Q: What does r2SCAN give for MgGa2SSe3 (P1)?
A: The formation energy is -0.97 eV per atom.

Task: estimate the r2SCAN result for the (10-13) facet of MoAs2Te2 (P3m1) (remark: may be polar).
Answer: surface energy 0.63 J/m²

Task: estimate the PBEsol result for CsSr2O6I (R-3).
Answer: volume 17.6 Å³ per atom

Q: What does HSE06 give for Hg3Tl4O2 (C2/m)?
A: The computed band gap with spin-orbit coupling is 0.00 eV.